First-principles data

crystal; space group; system; theory; remark; result
AlO3Rh; C2/m, #12; -; hybrid DFT (HSE06); -; maximum directional lattice thermal conductivity κ_lat at T = 300 K (BTE with HSE06 force constants) 108.28 W m-1 K-1
N2O4ScSi2Y; C2/c, #15; temperature: 300; hybrid DFT (HSE06); -; "maximum directional lattice thermal conductivity κ_lat at T = 300 K (BTE with HSE06 force constants) 12.75 W m-1 K-1; HSE06-BTE average κ_lat at 300 K with no isotope scattering 9.77 W m-1 K-1; four-phonon scattering rate normalized to the total rate for heat-carrying phonons at 300 K (BTE at the HSE06 level) 3.0 %; MFP below which phonons contribute 50% of κ_lat at 300 K (HSE06, BTE) 56.3 nm; a-axis lattice thermal conductivity at 300 K (BTE, HSE06) 9.00 W m-1 K-1; κph,b (300 K, HSE06 BTE) 7.68 W m-1 K-1"
Al4Ge3O12; C2/m, #12; temperature: 300; hybrid DFT (HSE06); -; "maximum directional lattice thermal conductivity κ_lat at T = 300 K (BTE with HSE06 force constants) 36.41 W m-1 K-1; HSE06-BTE average κ_lat at 300 K with no isotope scattering 23.44 W m-1 K-1; four-phonon scattering rate normalized to the total rate for heat-carrying phonons at 300 K (BTE at the HSE06 level) 2.3 %; MFP below which phonons contribute 50% of κ_lat at 300 K (HSE06, BTE) 59.5 nm; a-axis lattice thermal conductivity at 300 K (BTE, HSE06) 16.84 W m-1 K-1; κph,b (300 K, HSE06 BTE) 36.41 W m-1 K-1"
CoSe2Zn; P-4m2, #115; temperature: 300; hybrid DFT (HSE06); without scattering by spins; "maximum directional lattice thermal conductivity κ_lat at T = 300 K (BTE with HSE06 force constants) 20.93 W m-1 K-1; HSE06-BTE average κ_lat at 300 K with no isotope scattering 21.80 W m-1 K-1; a-axis lattice thermal conductivity at 300 K (BTE, HSE06) 20.93 W m-1 K-1; κph,b (300 K, HSE06 BTE) 20.93 W m-1 K-1; HSE06 κph(300 K) along the crystallographic c axis from the Peierls–Boltzmann equation 20.18 W m-1 K-1"
CuAu-ordered copper gallium diselenide; -; temperature: 300; hybrid DFT (HSE06); -; "maximum directional lattice thermal conductivity κ_lat at T = 300 K (BTE with HSE06 force constants) 8.82 W m-1 K-1; HSE06-BTE average κ_lat at 300 K with no isotope scattering 8.18 W m-1 K-1; four-phonon scattering rate normalized to the total rate for heat-carrying phonons at 300 K (BTE at the HSE06 level) 13.1 %; MFP below which phonons contribute 50% of κ_lat at 300 K (HSE06, BTE) 137.7 nm; a-axis lattice thermal conductivity at 300 K (BTE, HSE06) 8.82 W m-1 K-1; κph,b (300 K, HSE06 BTE) 8.82 W m-1 K-1"
CuZn3InS5; P1; temperature: 300; hybrid DFT (HSE06); -; "maximum directional lattice thermal conductivity κ_lat at T = 300 K (BTE with HSE06 force constants) 12.57 W m-1 K-1; HSE06-BTE average κ_lat at 300 K with no isotope scattering 11.62 W m-1 K-1; four-phonon scattering rate normalized to the total rate for heat-carrying phonons at 300 K (BTE at the HSE06 level) 15.2 %; MFP below which phonons contribute 50% of κ_lat at 300 K (HSE06, BTE) 282.6 nm; a-axis lattice thermal conductivity at 300 K (BTE, HSE06) 12.50 W m-1 K-1; κph,b (300 K, HSE06 BTE) 11.18 W m-1 K-1"
CaCdSSe; P3m1, #156; temperature: 300; hybrid DFT (HSE06); -; "maximum directional lattice thermal conductivity κ_lat at T = 300 K (BTE with HSE06 force constants) 4.19 W m-1 K-1; HSE06-BTE average κ_lat at 300 K with no isotope scattering 3.52 W m-1 K-1; four-phonon scattering rate normalized to the total rate for heat-carrying phonons at 300 K (BTE at the HSE06 level) 16.1 %; MFP below which phonons contribute 50% of κ_lat at 300 K (HSE06, BTE) 16.6 nm; a-axis lattice thermal conductivity at 300 K (BTE, HSE06) 4.19 W m-1 K-1; κph,b (300 K, HSE06 BTE) 4.19 W m-1 K-1"